{"compound": "alpha-hexacelsian (barium aluminum silicate)", "method": "r²SCAN+rVV10", "volume of the unit cell [Å³]": 188.3, "number of formula units Z": 1}